{"formula": "Pt9GaSn2", "sg": "P4/mmm", "xc": "r2SCAN meta-GGA", "5d orbital population per Pt atom (occupied states)": 9.0, "centre of gravity of the occupied Pt 5d states with respect to the Fermi energy [eV]": -3.45, "4s orbital population per Ga atom (occupied states)": 1.3, "centre of gravity of the occupied Ga 4s states with respect to the Fermi energy [eV]": -6.91, "4p orbital population per Ga atom (occupied states)": 2.1, "centre of gravity of the occupied Ga 4p states with respect to the Fermi energy [eV]": -5.06}
{"formula": "Ni2MnGeO6", "sg": "R3", "xc": "r2SCAN+U", "3d orbital population per Ni atom (occupied states)": 8.2, "occupied Ni 3d band center relative to the valence band maximum [eV]": -2.74, "3d orbital population per Mn atom (occupied states)": 4.8, "occupied Mn 3d band center relative to the valence band maximum [eV]": -4.63, "4s orbital population per Ge atom (occupied states)": 0.6, "occupied Ge 4s band center relative to the valence band maximum [eV]": -8.57}
{"formula": "MnPd2", "sg": "Pnma", "xc": "r2SCAN meta-GGA", "3d orbital population per Mn atom (occupied states)": 5.4, "centre of gravity of the occupied Mn 3d states with respect to the Fermi energy [eV]": -3.14, "4d orbital population per Pd atom (occupied states)": 9.4, "centre of gravity of the occupied Pd 4d states with respect to the Fermi energy [eV]": -2.79}
{"formula": "Tl2SeO4", "sg": "Pnma", "xc": "r2SCAN meta-GGA", "2p orbital population per O atom (occupied states)": 4.8, "occupied O 2p band center relative to the valence band maximum [eV]": -2.37}